Q: What does r²SCAN give for orthorhombic CsGdMgTe$_{3}$ (space group Cmcm)?
A: The magnetic moment per formula unit is 0.00 μB.

Task: estimate the rVV10 result for trigonal TaRe$_{3}$S$_{4}$Se$_{4}$ (space group P3m1).
Answer: magnetic moment 0.39 μB/formula unit

Task: estimate the HSE06+D3 result for orthorhombic (NO$_{2}$)$_{8}$Au(PF$_{6}$)$_{7}$F$_{6}$ (space group Cmmm).
Answer: total magnetic moment 0.00 μB per formula unit

Q: What does OFR2 give for rhombohedral ScHf$_{2}$Fe$_{9}$ (space group R$\bar{3}$m)?
A: The total magnetic moment is 17.08 μB per formula unit.

Task: estimate the r²SCAN result for hexagonal BaRh$_{2}$Sn (space group P6$_{3}$/mmc).
Answer: magnetic moment 0.00 μB/formula unit

Task: estimate the r2SCAN+U result for monoclinic Ni$_{2}$V$_{8}$O$_{15}$ (space group C2/c).
Answer: total spin moment 10.0 μB/formula unit

Task: estimate the r²SCAN result for tetragonal Nb$_{2}$Co (space group I4/mcm).
Answer: total magnetic moment per formula unit 0.00 μB

Q: What does BEEF-vdW give for cubic FeAu$_{2}$Zn (space group Fm$\bar{3}$m) (remark: another spin order may be lower)?
A: The net moment is 2.88 μB/formula unit.